Simulation summary

1. CdCsP in P63/mmc: GAM formation energy per atom -0.12 eV per atom
2. Ca2Cl9Rb3Sr in P-3m1: r²SCAN+rVV10 formation energy per atom -2.61 eV per atom
3. Mo16N10TaW3 in Imm2: r2SCAN formation energy per atom -0.33 eV per atom
4. BiPt6Sn in P4/mmm: r2SCAN formation energy per atom -0.17 eV per atom
5. ordered Mg0.5Hg0.5Se in Pmn21: LDA formation energy per atom -0.67 eV per atom
6. Br4Tc in P2/c: r²SCAN+rVV10 formation energy per atom -0.57 eV per atom
7. Ba4Br4Ge in C2/m: r²SCAN+rVV10 formation energy per atom -1.92 eV per atom
8. BiMgRh in Ima2: r²SCAN+rVV10 formation energy per atom -0.33 eV per atom
9. NiPa2Si3 in Pmm2: r2SCAN formation energy per atom -0.67 eV per atom
10. Br8Na2NbRb in P-1: r²SCAN+rVV10 formation energy per atom -1.35 eV per atom
11. Ir4SrY in F-43m: mBEEF formation energy per atom -0.51 eV per atom
12. In2MgSe2Te2 in C2: r2SCAN formation energy per atom -0.77 eV per atom
13. Ca8O16RuZr3 in C2/m: r2SCAN formation energy per atom -3.22 eV per atom
14. CInZr2 MAX phase: HSE06 formation energy per atom -0.85 eV per atom
15. Mg17N24Ta8 in C2/m: PBEsol formation energy per atom -1.07 eV per atom
16. Ni2Si3W in R3m: r2SCAN formation energy per atom -0.15 eV per atom
17. As2ORb2Sc2 in I4/mmm: r²SCAN+rVV10 formation energy per atom -1.72 eV per atom
18. AlLiMn2 in F-43m: r2SCAN formation energy per atom -0.17 eV per atom
19. Al2GaN4Sc in Pm: PET-MAD-S 1.6 (machine-learned potential) formation energy per atom -1.42 eV per atom
20. Ru0.5Ti0.5 in P63/mmc, random solid solution: r2SCAN (remark: The cell didn't keep the structure that is given, since the atoms of one kind of site moved 0.44 Å together, its atoms lie 0.43 Å (rms) from their sites and it was strained by 11%, so its values are those of a distorted form) formation energy per atom -0.36 eV per atom
21. BaCu3O4 in Pm-3n: r²SCAN+U formation energy per atom -1.10 eV per atom
22. BiLaO4 in C2/c: HSE06 formation energy per atom -1.97 eV per atom
23. Co3S4 in Fd-3m: PBE formation energy per atom -0.44 eV per atom [experiment: formation enthalpy -359.2 kJ/mol (298 K)]
24. Bi2Se4Sr in R-3m: r²SCAN+rVV10 formation energy per atom -0.96 eV per atom